Computed values

TiFe6Ge4Si2 in P6/mmm, ε = +3% along [1-100], all other strain components zero | PBEsol (remark: doubtful) | computed band gap 0.0 eV
Zn2P2S7 in C2 | GW (G0W0@r2SCAN) | computed band gap 3.9 eV
Co2AgCuAl6 in P3m1 | HSE06 | computed band gap 0.0 eV
Mg2VO3 in Immm, ε = +2% along [010], all other strain components zero | HSE06 | computed band gap 3.1 eV